Simulation summary

At the r²SCAN level, Cu<sub>2</sub>TeBr [No. 99] shows a clean-limit coherence length (r2SCAN) of 2216 nm, a defect-free London length λ<sub>L</sub> with the r2SCAN functional of 68 nm, a λ⟨ω²⟩ (r2SCAN) of 22 meV² and an Allen-Dynes logarithmic average frequency ω<sub>ln</sub> calculated with the r2SCAN functional of 4.1 meV.

At the r²SCAN level, Pm<sub>3</sub>CO<sub>2</sub> [No. 15] shows a clean-limit coherence length (r2SCAN) of 2134 nm, a defect-free London length λ<sub>L</sub> with the r2SCAN functional of 52 nm, a λ⟨ω²⟩ (r2SCAN) of 507 meV² and an Allen-Dynes logarithmic average frequency ω<sub>ln</sub> calculated with the r2SCAN functional of 29.0 meV.